DFT results

tetragonal LuAu$_{4}$ in I4/m, tetragonal / BEEF-vdW / density of states within about 0.2 eV of the Fermi level: 0.277 states/eV per atom
Hf2NbMo3 in R-3m / hybrid DFT (HSE06) / density of states within about 0.2 eV of the Fermi level: 0.451 states/eV per atom / shear modulus (Hill average): 73.48 GPa / Young's modulus (Hill average): 196.3 GPa / elastic constant C11: 309.5 GPa / elastic constant C12: 157.1 GPa / elastic constant C13: 138.0 GPa
Ca2LaN2 in R-3m, (11-20) surface, 3.7 Å film / TASK / density of states within about 0.2 eV of the Fermi level: 0.224 states/eV per atom
BaLaTi2N5 in P4/mmm, +1% uniaxial strain along [001] / DFT (LDA) / density of states within about 0.2 eV of the Fermi level: 0.610 states/eV per atom
orthorhombic YbAuIn$_{2}$ in Cmcm, orthorhombic, (001)-oriented surface, film thickness 11.3 Å / DFT-PBEsol (remark: doubtful) / density of states within about 0.2 eV of the Fermi level: 1.457 states/eV per atom
Mg3Cu2 in P-3m1, on the lattice of Mg3Zn2 / SCAN / density of states within about 0.2 eV of the Fermi level: 0.462 states/eV per atom
monoclinic MgGa$_{5}$ in C2/m, monoclinic, (110)-oriented surface, film thickness 11.0 Å / DFT (LDA) (remark: doubtful) / density of states within about 0.2 eV of the Fermi level: 0.370 states/eV per atom
cubic YAgCuIn in F-43m, cubic / DFT-PBEsol / density of states within about 0.2 eV of the Fermi level: 0.347 states/eV per atom / mean Fermi velocity: 7.002 10⁵ m/s / shear modulus (Hill average): 32.17 GPa / Young's modulus (Hill average): 86.58 GPa / elastic constant C11: 121.1 GPa / elastic constant C12: 79.57 GPa
monoclinic BaSrMgGa$_{2}$Bi$_{4}$ in Cm, monoclinic / PBEsol+D3(BJ) (remark: doubtful) / density of states within about 0.2 eV of the Fermi level: 0.233 states/eV per atom
ScPt2Sn in P4/mmm / HISS+SOC / density of states within about 0.2 eV of the Fermi level: 0.334 states/eV per atom / mean Fermi velocity: 7.377 10⁵ m/s
orthorhombic PuCoC$_{2}$ in Amm2, orthorhombic, (010)-oriented surface, film thickness 6.7 Å / DFT-PBEsol (remark: doubtful) / density of states within about 0.2 eV of the Fermi level: 1.906 states/eV per atom / spin polarisation near the Fermi level: 90.03 % / largest spin moment on one atom: 4.568 μB
Mg2NiIr in Fm-3m / hybrid DFT (HSE06) / density of states within about 0.2 eV of the Fermi level: 0.309 states/eV per atom / mean Fermi velocity: 8.589 10⁵ m/s
TiPd4 in I4/m, on the lattice of TiCu4 / mBEEF / density of states within about 0.2 eV of the Fermi level: 0.856 states/eV per atom
tetragonal MgScPt in I4mm, tetragonal / r2SCAN+rVV10 / density of states within about 0.2 eV of the Fermi level: 0.297 states/eV per atom / mean Fermi velocity: 5.704 10⁵ m/s / Drude plasma energy (mean over directions): 3.886 eV / Drude plasma energy (in the basal plane): 4.417 eV / Drude plasma energy (along c): 2.506 eV / resistivity times mean free path, ρλ (mean over directions): 20.27 10⁻¹⁶ Ω m²
tetragonal LaRhNiGa$_{2}$ in P4/nmm, tetragonal, (100)-oriented surface, film thickness 4.3 Å / DFT (r2SCAN) (remark: doubtful) / density of states within about 0.2 eV of the Fermi level: 0.462 states/eV per atom
cubic nickel antimony sulfide (NiSbS) in P2$_{1}$3, cubic, (001)-oriented surface, film thickness 11.7 Å / DFT (LDA) / density of states within about 0.2 eV of the Fermi level: 0.475 states/eV per atom